DFT results

formula & space group & functional & average bond length from As to its 4 closest atoms [Å] \\
\hline
CaPd2As2P2 & Immm & DFT (r2SCAN) & 2.407 \\